Q: What does r2SCAN+U give for PdFeNi2O6 [R3, #146] (at a temperature of 600 K)?
A: The median free path of the heat carriers is 25 nm, the κ-weighted median phonon speed is 3.5 km/s and the median lifetime of heat-carrying phonons is 6.4 ps.

Q: What does r2SCAN give for SnAg2BaS4 [I222, #23] (at a temperature of 300 K)?
A: The median free path of the heat carriers is 19 nm, the κ-weighted median phonon speed is 1.7 km/s and the median lifetime of heat-carrying phonons is 9.3 ps.

Task: estimate the r2SCAN result for ordered Ga0.5Al0.5O [R-3m, #166] (at a temperature of 300 K) (remark: These force constants put the top of the spectrum at 736 cm⁻¹, where frozen waves give 822, so the fit is doubtful).
Answer: median free path of the heat carriers 39 nm, κ-weighted median phonon speed 4.8 km/s and median lifetime of heat-carrying phonons 7.8 ps

Q: What does r2SCAN+rVV10 give for In7AlAs8 [F-43m] (at 300 K)?
A: The median free path of the heat carriers is 290 nm, the κ-weighted median phonon speed is 2.0 km/s and the median lifetime of heat-carrying phonons is 150 ps.

Q: What does r2SCAN+rVV10 give for AuSr2P [P2_1/m, #11] (at a temperature of 300 K)?
A: The median free path of the heat carriers is 33 nm, the κ-weighted median phonon speed is 1.8 km/s and the median lifetime of heat-carrying phonons is 16 ps.

Q: What does r2SCAN give for zircon-type LuAsO4 (at a temperature of 300 K)?
A: The median free path of the heat carriers is 51 nm, the κ-weighted median phonon speed is 3.1 km/s and the median lifetime of heat-carrying phonons is 16 ps.

Task: estimate the r2SCAN+rVV10 result for Sb4Te3 [R-3m, #166] (at a temperature of 300 K).
Answer: median free path of the heat carriers 9.8 nm, κ-weighted median phonon speed 1.3 km/s and median lifetime of heat-carrying phonons 8.1 ps

Q: What does r2SCAN give for NiAg2GeS4 [P1, #1] (at a temperature of 300 K)?
A: The median free path of the heat carriers is 8.8 nm, the κ-weighted median phonon speed is 1.7 km/s and the median lifetime of heat-carrying phonons is 5.0 ps.

Task: estimate the r2SCAN result for Sr2YAlS5 [Cmc21] (at 300 K).
Answer: median free path of the heat carriers 19 nm, κ-weighted median phonon speed 2.4 km/s and median lifetime of heat-carrying phonons 7.6 ps

Q: What does r2SCAN+rVV10 give for BeCdTe2 [I-42d, #122] (at a temperature of 300 K)?
A: The median free path of the heat carriers is 160 nm, the κ-weighted median phonon speed is 1.9 km/s and the median lifetime of heat-carrying phonons is 83 ps.

Q: What does r2SCAN+rVV10 give for Sr2ZnAsP [Cmc21] (at 300 K)?
A: The median free path of the heat carriers is 5.3 nm, the κ-weighted median phonon speed is 1.8 km/s and the median lifetime of heat-carrying phonons is 3.0 ps.

Task: estimate the r2SCAN result for Ga2NiS4 [C2, #5] (at a temperature of 300 K).
Answer: median free path of the heat carriers 33 nm, κ-weighted median phonon speed 2.8 km/s and median lifetime of heat-carrying phonons 12 ps

Task: estimate the r2SCAN result for Mg2AsN3 [Cmc2_1, #36] (at a temperature of 300 K).
Answer: median free path of the heat carriers 140 nm, κ-weighted median phonon speed 4.3 km/s and median lifetime of heat-carrying phonons 27 ps

Q: What does r2SCAN give for RbDyS2O8 [Pnna, #52] (at a temperature of 300 K)?
A: The median free path of the heat carriers is 17 nm, the κ-weighted median phonon speed is 2.0 km/s and the median lifetime of heat-carrying phonons is 8.1 ps.

Task: estimate the r2SCAN result for ordered MgSn0.5Ge0.5P2 [I-4, #82] (at a temperature of 600 K).
Answer: median free path of the heat carriers 92 nm, κ-weighted median phonon speed 2.9 km/s and median lifetime of heat-carrying phonons 28 ps

Task: estimate the r2SCAN+rVV10 result for Bi2WO10Te2 [C2/c, #15] (at a temperature of 300 K).
Answer: median free path of the heat carriers 18 nm, κ-weighted median phonon speed 1.9 km/s and median lifetime of heat-carrying phonons 9.9 ps